Calculated properties

compound & symmetry & system & method & remark & result \\
\hline
monoclinic scandium dioxide & C2/m & +3% uniaxial strain along [100] & WC & - & calculated band-gap energy 3.32 eV \\
monoclinic AgGa2Al6 & C2/c & - & r2SCAN & - & average Bader charge of Ag -1.47 e; average Bader charge of Ga -0.94 e; average Bader charge of Al 0.56 e \\
monoclinic MgGeIn2Ga2O8 & Cm & - & r2SCAN & - & avg. 1NN shell distance (Ga site) 1.981 Å \\
tetragonal Mg2RhGa8 & P4/mmm & - & r2SCAN & - & (ρλ)_max (worst transport axis) 13.0 ×10⁻¹⁶ Ω m² \\
orthorhombic Ba6SnGe2 & Immm & - & r2SCAN & - & effective hole mass along the crystallographic c axis 0.31 mₑ; hole mass along the b-axis 0.75 mₑ; m_h* along a 20 mₑ \\
monoclinic Ga2Al2Te3Se3 & Cm & on the lattice of Ga2Al2Te3S3 & rVV10 & - & lowest ω_opt(Γ) (< 0 if imaginary) 37.36 cm^-1 \\
X2-lutetium monosilicate & - & (10-1) face, top layer O, then O and Lu, from the bulk band edges & r2SCAN & - & surface ionisation energy 7.44 eV \\
hexagonal MoPt5 & P-62m & - & r²SCAN+SOC & - & electronic DOS in a window of about ±0.4 eV centered on the Fermi energy 0.965 states/eV per atom \\
Ag2SnGeCl6 & R3 & - & PBEsol & doubtful: two programs disagree under PBEsol & hole effective mass (harmonic mean over directions) 1.442 mₑ \\
trigonal Hf10Sn7 & P-31m & - & r2SCAN & - & calculated E_gap with SO coupling 0.00 eV \\
LiGaF4 & Cmmm & - & PBEsol & - & transverse sound velocity v_t of the polycrystalline aggregate 2.953 km/s; elastic Debye temperature θ_D 444.3 K \\
orthorhombic BiIn2IrO8 & Cmmm & - & r2SCAN & - & hole mass along the b-axis 4.3 mₑ; m_h* along a 4.6 mₑ \\